Computed values

We ran r²SCAN+D3(BJ)-ATM on a two-dimensional structure of V2CdBr6 (C2/m) (2-layer stack) (remark: not the ground state) and found that its cleavage energy E_cl is 0.18 J m-2.

When a sheet of Ti2Sn3S4Se6 (Cm) (1 layer) is calculated with rVV10, the cleavage energy E_cl is 0.38 J m-2.

We ran rVV10 on a two-dimensional structure of InPbClI2 (Cmcm) (2-layer stack) and found that its cleavage energy E_cl is 0.47 J m-2.

When a sheet of MgSnGe2O6 (R3) (2 layers) is calculated with rVV10 (remark: doubtful: this method may have relaxed the cell to another structure than the given one), the cleavage energy E_cl is 0.45 J m-2.